Ag2 Cs2 Ga1 In5 Rb2 Te12 [No. 15], temperature: 300 by DFT-r2SCAN => largest eigenvalue of κ_lat (r2SCAN, phonon BTE, T = 300 K) 0.24 W/m-K, Tr(κ_L)/3 of the isotopically pure material at room temperature (BTE, r2SCAN functional) 0.21 W/m-K, four-phonon contribution to the total scattering rate of heat-carrying phonons at room temperature (BTE, r2SCAN) 34.6 %, phonon mean free path at 50% cumulative lattice thermal conductivity at room temperature (BTE, r2SCAN) 1.9 nm, a-axis lattice thermal conductivity at room temperature (r2SCAN, phonon BTE) 0.24 W/m-K, r2SCAN lattice thermal conductivity κ_L in the b direction at room temperature from the phonon Boltzmann equation 0.22 W/m-K